DFT results

PBE run on TiReB₄ (space group P6₃mc, no. 186) finished: unit-cell volume (Z = 2) = 108.5 Å³, volume per atom = 9.040 Å³
r²SCAN+SOC run on rock-salt HfN (space group Fm3̄m, no. 225) finished: conventional cell volume (Z = 4) = 91.92 Å³
r2SCAN run on Co₄InAl₃ (space group Pmmm, no. 47) finished: cell volume V = 97.51 Å³, number of formula units Z = 1, volume per atom = 12.19 Å³
PBEsol run on NaCl-type InSe finished: unit cell volume = 195.9 Å³, number of atoms in the cell = 8
PET-OMat-S (machine-learned potential) run on GeSi2O6 (space group C2) finished: cell volume V = 245.5 Å³, number of formula units Z = 2, volume per atom = 13.64 Å³
MACE-MPA-0 (machine-learned potential) run on ZrGeSi₂N₄O₂ (space group P1, no. 1) finished: unit cell volume = 139.0 Å³, number of formula units Z = 1
MACE-MPA-0 (machine-learned potential) run on AgAl₃ (space group Pmmn, no. 59) finished: cell volume V = 133.0 Å³, number of formula units Z = 2, volume per atom = 16.62 Å³
r2SCAN run on Mn₄SiSe₂ (space group I4/mmm, no. 139) finished: cell volume = 297.4 Å³, number of formula units Z = 2, volume per atom = 21.24 Å³